Calculated properties

1. CuCrO4 (P-1): r²SCAN+U+rVV10 bulk modulus B_0 47 GPa
2. Au2MgS4Si (I-42m): N12 E_f -0.40 eV atom⁻¹